We ran PET-OMat-S (machine-learned potential) on Hf₂PdSi₂ (space group Immm) and found that its unit-cell volume (Z = 2) is 167.1 Å³.
When AgTaO₃ (space group R3̄c) is calculated with PET-MAD-S 1.6 (machine-learned potential), the unit-cell volume (hexagonal axes) is 361.0 Å³ and the number of formula units Z is 6.
When alpha-Cs₃Sb₂Cl₉ (space group P3̄m1) is calculated with r²SCAN+rVV10, the unit-cell volume is 449.5 Å³, the number of formula units Z is 1 and the volume per atom is 32.11 Å³.
We ran optPBE-vdW on TaPtAl (space group Imma) and found that its unit-cell volume (12 atoms) is 191.1 Å³ and its volume per atom is 15.93 Å³.
We ran r2SCAN meta-GGA on CaZnOS (space group P63mc) and found that its unit-cell volume is 138.0 Å³ and its number of formula units Z is 2.
When MgAl (space group Imma) is calculated with DFT (PBEsol), the unit-cell volume (16 atoms) is 303.7 Å³.
We ran HSE06+D3 on Heusler Fe₂MnSi and found that its unit-cell volume (Z = 4) is 195.7 Å³ and its volume per atom is 12.23 Å³.
When MgCdSeTe (space group R3m) is calculated with PET-OMAD-S (machine-learned potential), the unit-cell volume (hexagonal axes) is 363.3 Å³, the number of formula units Z is 3 and the volume per atom is 30.28 Å³.